| formula | symmetry | functional | static k value |
|---|---|---|---|
| orthorhombic IrSnCuS4 | Imma, orthorhombic | r2SCAN | 12.7 |